amorphous ZrO2, As on O's site, mean over sites; HSE06 hybrid DFT (remark: this method failed its lab check; a learned potential made the glass); effective Hubbard U in charge state 0 -0.65 eV